Calculated properties

At the DFT (LDA) level, TiNbCo4Ag2 (space group P-4m2) shows a unit cell volume of 100.4 Å³ and a number of atoms in the cell of 8.
According to DFT-r2SCAN, Nb$_{4}$Ge$_{3}$ (space group I4/mmm) has a unit cell volume of 236.4 Å³ and a number of atoms in the cell of 14.